Calculated properties

PBEsol gives B2 YbIr a unit cell volume (Z = 1) of 36.77 Å³.
PET-MAD-S 1.6+D3(BJ) (machine-learned potential) predicts that InAl$_{3}$Ga$_{2}$As$_{6}$ in P3m1 has a unit cell volume of 281.1 Å³, a number of formula units Z of 1 and a volume per atom of 23.42 Å³.
PET-OMat-S (machine-learned potential) gives NiAuSn$_{6}$Bi$_{2}$ in P2 a conventional cell volume of 260.3 Å³ and a number of formula units Z of 1.
r²SCAN+SOC predicts that B$_{3}$PAsSb in P3m1 has a unit cell volume (6 atoms) of 86.66 Å³.
WC predicts that SrCaPCl in P4/mmm has a volume of the unit cell of 105.6 Å³ and a number of formula units Z of 1.
r²SCAN predicts that MgCd$_{5}$Se$_{2}$Te$_{4}$ in P3m1 has a cell volume (Z = 1) of 393.9 Å³ and a volume per atom of 32.83 Å³.
r²SCAN+D4 predicts that Ge$_{3}$As$_{2}$Te$_{6}$ in R-3m has a unit-cell volume (hexagonal axes, 33 atoms) of 898.3 Å³.
PET-MAD-S 1.6+D3(BJ) (machine-learned potential) gives Hf3Si3N8 in R3 a unit cell volume (hexagonal axes) of 480.2 Å³, a number of formula units Z of 3 and a volume per atom of 11.43 Å³.